Computed values

1. Pd$_{3}$Sn(110) on P(010): r2SCAN+rVV10 (remark: this method failed a lab check: work of separation) interfacial work of separation 2.08 J/m2
2. HAsO$_{3}$ (P2$_{1}$/c, #14): HSE06 hybrid DFT formation energy per atom -1.11 eV atom⁻¹